Calculated properties

[r2SCAN] MgRhPdSb in #216: reflectance trough wavelength = 620 nm, reflectance at the dip = 31 %
[r2SCAN] Sr4AgAuN in #63: reflectance trough wavelength = 490 nm, reflectance at the dip = 28 %
[r2SCAN] MgHf4InN2 in #187: reflectance trough wavelength = 570 nm, reflectance at the dip = 46 %
[r²SCAN+rVV10] ScSnTe in P4/nmm: reflectance trough wavelength = 630 nm, reflectance at the dip = 43 %
[r2SCAN] CsCl-type CaCd: reflectance trough wavelength = 640 nm, reflectance at the dip = 33 %
[r2SCAN] CrZnAl2 in #119: reflectance trough wavelength = 690 nm, reflectance at the dip = 44 %
[r2SCAN] NdMg3 in #225: reflectance trough wavelength = 420 nm, reflectance at the dip = 45 %
[r2SCAN] Zr2NbBi in #123: reflectance trough wavelength = 410 nm, reflectance at the dip = 50 %
[r2SCAN] Ca2AuZnN in P21/m: reflectance trough wavelength = 400 nm, reflectance at the dip = 30 %
[r2SCAN] MnCo2Al4 in #166: reflectance trough wavelength = 430 nm, reflectance at the dip = 36 %
[r2SCAN] CaRuAl4Si2 in #123: reflectance trough wavelength = 440 nm, reflectance at the dip = 46 %
[r2SCAN] Y4PtSe2S in P2/m: reflectance trough wavelength = 400 nm, reflectance at the dip = 21 %
[r2SCAN] SrMg4Sn2 in P42/mnm: reflectance trough wavelength = 630 nm, reflectance at the dip = 55 %
[r2SCAN] La5Ag in #123: reflectance trough wavelength = 600 nm, reflectance at the dip = 61 %
[r2SCAN] MgAlB4 in #55: reflectance trough wavelength = 410 nm, reflectance at the dip = 23 %
[r²SCAN+rVV10] barium tritelluride in #25: reflectance trough wavelength = 560 nm, reflectance at the dip = 23 %
[r2SCAN] C15 LaNi2 in Fd-3m: reflectance trough wavelength = 690 nm, reflectance at the dip = 51 %
[r2SCAN] Sr3Pt3Zn2 in #63: reflectance trough wavelength = 400 nm, reflectance at the dip = 42 %
[r2SCAN] AuTaS2 in P-6m2: reflectance trough wavelength = 450 nm, reflectance at the dip = 26 %
[r2SCAN] YZrPt2 in #11: reflectance trough wavelength = 620 nm, reflectance at the dip = 41 %
[r2SCAN] Mg12ZnGa3 in #123: reflectance trough wavelength = 500 nm, reflectance at the dip = 79 %
[r2SCAN] Hf2MnCu in P4/mmm: reflectance trough wavelength = 400 nm, reflectance at the dip = 38 %
[r2SCAN] HfFe in #221: reflectance trough wavelength = 540 nm, reflectance at the dip = 46 %
[r2SCAN] CrAl in #129: reflectance trough wavelength = 600 nm, reflectance at the dip = 50 %